First-principles data

Zn2AuRu (space group Fm-3m, No. 225) / HSE06 / formation energy per atom -0.13 eV/atom
Pb2Sn3HgTe6 (space group P-1), neutral Sn vacancy (site 1 of 2), 36-atom cell / r2SCAN / average outward displacement of the defect's nearest neighbors 0.200 Å / maximum host-atom displacement 0.446 Å
MgInZr2 (space group P4/mmm, No. 123), on the lattice of Zr2InAl / r2SCAN / bulk resistivity × MFP, basal plane 9.789 10⁻¹⁶ Ω m²
Hf4GeC2P (space group P-6m2) / r2SCAN / electrical resistivity at 300 K 29.1 uOhm cm
Ba2BiRhO6 (space group Fm-3m) / r2SCAN / L* (CIELAB colour) 68 / CIELAB a* -2 / CIELAB b* 0.00 / C* value in CIELAB color space 2
GaCuTeS (space group Cc, No. 9), F substitutional on S (F_S) / HSE06 / (+1/-1) level relative to the valence band maximum 0.86 eV / (+1/-1) level's depth below the conduction band minimum 0.76 eV
Ba5Cd2Sb4O2 (space group C2/m) / r²SCAN+rVV10 / convex hull distance ΔE_hull 0.0 meV atom⁻¹ / cohesive energy (E_coh) 3.92 eV/atom / volumetric mass density 6.20 g/cm^3 / formation energy with SOC -1.562 eV/atom
Cu2HgSiTe2Se2 (space group C2) / r²SCAN+rVV10 / Cu 3d orbital occupancy per atom 9.8 / occupied Cu 3d band center relative to the valence band maximum -2.23 eV / Hg 5d orbital occupancy per atom 10 / occupied Hg 5d band center relative to the valence band maximum -7.45 eV / Si 3p orbital occupancy per atom 2.4 / Te 5s orbital occupancy per atom 1.8
AgDyFr2F6 (space group Fm-3m, No. 225) / r2SCAN / me* 0.46 m₀
Ga3In4Ba2Ge (space group P-4m2, No. 115) / r2SCAN / Ba 5d PDOS at EF (states/eV/Ba atom) 0.15 / In 5s PDOS at EF (states/eV/In atom) 0.032 / In 5p PDOS at EF (states/eV/In atom) 0.14 / Ga 4s PDOS at EF (states/eV/Ga atom) 0.030 / Ga 4p PDOS at EF (states/eV/Ga atom) 0.22 / Ge 4s PDOS at EF (states/eV/Ge atom) 0.072
GaMnBiO5 (space group Pbam, No. 55) / r²SCAN+U / elastic constant C11 225 GPa / elastic constant C12 124 GPa / elastic constant C13 111 GPa / elastic constant C22 336 GPa / elastic constant C23 124 GPa / elastic constant C33 324 GPa
ZnBa2Sb (space group Amm2, No. 38) / r²SCAN+rVV10 / electric field gradient (EFG) Vzz at zinc nuclei -1.76 ×10²¹ V/m² / EFG asymmetry parameter η at the Zn site 0.45 / magnitude of the Zn quadrupole coupling constant 5.19 MHz / highest nuclear quadrupole resonance frequency of zinc 1.50 MHz / electric field gradient (EFG) Vzz at antimony nuclei -11.0 ×10²¹ V/m² / EFG asymmetry parameter η at the Sb site 0.52